Calculated properties

Ag3Ga3SiSe8 (space group P-4, no. 81), p-type transport; r2SCAN + SOC; Seebeck coefficient at 900 K (doping 1e+18 per cm³) 739 μV/K; Seebeck coefficient at 900 K (doping 1e+19 per cm³) 541 μV/K; Seebeck coefficient at 900 K (doping 1e+20 per cm³) 343 μV/K; Seebeck coefficient at 900 K (doping 1e+21 per cm³) 145 μV/K
CaTiGeO5 (space group C2/c, no. 15), p-type transport; HSE06 + SOC; Seebeck coefficient at 900 K (doping 1e+18 per cm³) 840 μV/K; Seebeck coefficient at 900 K (doping 1e+19 per cm³) 642 μV/K; Seebeck coefficient at 900 K (doping 1e+20 per cm³) 443 μV/K; Seebeck coefficient at 900 K (doping 1e+21 per cm³) 245 μV/K
Ba3HfSn2O9 (space group P-3m1, no. 164), p-type transport; HSE06 + SOC; Seebeck coefficient at 900 K (doping 1e+18 per cm³) 836 μV/K; Seebeck coefficient at 900 K (doping 1e+19 per cm³) 638 μV/K; Seebeck coefficient at 900 K (doping 1e+20 per cm³) 440 μV/K; Seebeck coefficient at 900 K (doping 1e+21 per cm³) 243 μV/K
BaCuSi2P3 (space group P21/m, no. 11), electrons as charge carriers; r2SCAN + SOC (remark: The undoped crystal's own electrons and holes change the coefficient by 10 μV/K or more up to 10¹⁸ per cm³ at 900 K, and the second set's often at heavier doping and lower temperature too. Those values hang on the gap, and on giving electrons and holes the same relaxation time. r2SCAN usually makes a gap too narrow. HSE06 gives these bands a gap of 1.13 eV); Seebeck coefficient at 900 K (doping 1e+18 per cm³) -395 μV/K; Seebeck coefficient at 900 K (doping 1e+19 per cm³) -346 μV/K; Seebeck coefficient at 900 K (doping 1e+20 per cm³) -162 μV/K
PdSb2F12 (space group P-1, no. 2), p-type transport; HSE06 + SOC (remark: The holes are so heavy that they may hop rather than move in bands, which the calculation assumes); Seebeck coefficient at 900 K (doping 1e+18 per cm³) 797 μV/K; Seebeck coefficient at 900 K (doping 1e+19 per cm³) 598 μV/K; Seebeck coefficient at 900 K (doping 1e+20 per cm³) 399 μV/K; Seebeck coefficient at 900 K (doping 1e+21 per cm³) 193 μV/K
BaAs2P (space group C2/m, no. 12), p-type transport; HSE06 + SOC; Seebeck coefficient at 900 K (doping 1e+18 per cm³) 443 μV/K; Seebeck coefficient at 900 K (doping 1e+19 per cm³) 430 μV/K; Seebeck coefficient at 900 K (doping 1e+20 per cm³) 244 μV/K; Seebeck coefficient at 900 K (doping 1e+21 per cm³) 104 μV/K
Sb4O5Br2 (space group P21/c, no. 14), p-type transport; HSE06 + SOC; Seebeck coefficient at 900 K (doping 1e+18 per cm³) 684 μV/K; Seebeck coefficient at 900 K (doping 1e+19 per cm³) 487 μV/K; Seebeck coefficient at 900 K (doping 1e+20 per cm³) 298 μV/K; Seebeck coefficient at 900 K (doping 1e+21 per cm³) 137 μV/K
RbZn4(BO3)3 (space group P2/c), electrons; r2SCAN + SOC; Seebeck coefficient at 900 K (doping 1e+18 per cm³) -541 μV/K; Seebeck coefficient at 900 K (doping 1e+19 per cm³) -344 μV/K; Seebeck coefficient at 900 K (doping 1e+20 per cm³) -161 μV/K
PaCl5 (space group C2/c, no. 15), p-type transport; r2SCAN + SOC; Seebeck coefficient at 900 K (doping 1e+18 per cm³) 803 μV/K; Seebeck coefficient at 900 K (doping 1e+19 per cm³) 604 μV/K; Seebeck coefficient at 900 K (doping 1e+20 per cm³) 407 μV/K; Seebeck coefficient at 900 K (doping 1e+21 per cm³) 215 μV/K
Mg2TiTa2N6 (space group C2/m), electrons; r2SCAN + SOC (remark: The undoped crystal's own electrons and holes change the coefficient by 10 μV/K or more up to 10¹⁸ per cm³ at 900 K, and the second set's often at heavier doping and lower temperature too. Those values hang on the gap, and on giving electrons and holes the same relaxation time. r2SCAN usually makes a gap too narrow. HSE06 gives these bands a gap of 1.65 eV); Seebeck coefficient at 900 K (doping 1e+18 per cm³) -616 μV/K; Seebeck coefficient at 900 K (doping 1e+19 per cm³) -474 μV/K; Seebeck coefficient at 900 K (doping 1e+20 per cm³) -286 μV/K; Seebeck coefficient at 900 K (doping 1e+21 per cm³) -125 μV/K
La2Zr2O7 (space group Cmc21, no. 36), electrons as charge carriers; r2SCAN + SOC; Seebeck coefficient at 900 K (doping 1e+18 per cm³) -686 μV/K; Seebeck coefficient at 900 K (doping 1e+19 per cm³) -487 μV/K; Seebeck coefficient at 900 K (doping 1e+20 per cm³) -289 μV/K; Seebeck coefficient at 900 K (doping 1e+21 per cm³) -96 μV/K
Li2Sr6Cr2ON8 (space group P-1, no. 2), p-type transport; HSE06 + SOC; Seebeck coefficient at 900 K (doping 1e+18 per cm³) 793 μV/K; Seebeck coefficient at 900 K (doping 1e+19 per cm³) 595 μV/K; Seebeck coefficient at 900 K (doping 1e+20 per cm³) 397 μV/K; Seebeck coefficient at 900 K (doping 1e+21 per cm³) 199 μV/K
NdRuAsO (space group P4/nmm, no. 129), p-type transport; r2SCAN + SOC (remark: The undoped crystal's own electrons and holes change the coefficient by 10 μV/K or more up to 10²¹ per cm³ at 300 K, up to 10²¹ at 600 K and up to 10²¹ at 900 K, and the second set's often at heavier doping and lower temperature too. Those values hang on the overlap, and on giving electrons and holes the same relaxation time. r2SCAN can close a real gap. In the DFT code and without spin-orbit coupling, HSE06 gives these bands no gap); Seebeck coefficient at 900 K (doping 1e+18 per cm³) 5 μV/K; Seebeck coefficient at 900 K (doping 1e+19 per cm³) 5 μV/K; Seebeck coefficient at 900 K (doping 1e+20 per cm³) 5 μV/K; Seebeck coefficient at 900 K (doping 1e+21 per cm³) 4 μV/K
Rb3ZnH5 (space group I4/mcm, no. 140), electrons as charge carriers; r2SCAN + SOC; Seebeck coefficient at 900 K (doping 1e+18 per cm³) -704 μV/K; Seebeck coefficient at 900 K (doping 1e+19 per cm³) -506 μV/K; Seebeck coefficient at 900 K (doping 1e+20 per cm³) -309 μV/K; Seebeck coefficient at 900 K (doping 1e+21 per cm³) -130 μV/K
Cu2InGaSe4 (space group I-4, no. 82), p-type transport; HSE06 + SOC; Seebeck coefficient at 900 K (doping 1e+18 per cm³) 682 μV/K; Seebeck coefficient at 900 K (doping 1e+19 per cm³) 502 μV/K; Seebeck coefficient at 900 K (doping 1e+20 per cm³) 310 μV/K; Seebeck coefficient at 900 K (doping 1e+21 per cm³) 145 μV/K
K4CdAs2 (space group R-3m, no. 166), p-type transport; r2SCAN + SOC (remark: The undoped crystal's own electrons and holes change the coefficient by 10 μV/K or more up to 10¹⁹ per cm³ at 900 K, and the second set's often at heavier doping and lower temperature too. Those values, of which some even have their sign reversed, hang on the gap, and on giving electrons and holes the same relaxation time. r2SCAN usually makes a gap too narrow. HSE06 gives these bands a gap of 1.28 eV); Seebeck coefficient at 900 K (doping 1e+18 per cm³) -210 μV/K; Seebeck coefficient at 900 K (doping 1e+19 per cm³) 566 μV/K; Seebeck coefficient at 900 K (doping 1e+20 per cm³) 405 μV/K; Seebeck coefficient at 900 K (doping 1e+21 per cm³) 204 μV/K